orthorhombic Fe$_{3}$Co$_{3}$PdNi$_{5}$ in Pmm2, #25
functional: DFT-r2SCAN
remark: another spin order may be lower
total spin moment: 17.78 μB per formula unit

rhombohedral CoPtF$_{6}$ in R-3, #148
functional: DFT-HSE06
magnetic moment per formula unit: 3.00 μB

cubic VMnRuZn in F-43m, #216
functional: DFT-r2SCAN
remark: doubtful
magnetic moment per formula unit: 2.09 μB

titanite (CaTiSiO$_{5}$) in C2/c, #15
functional: DFT-HSE06
M$_{tot}$: 0.00 μB per formula unit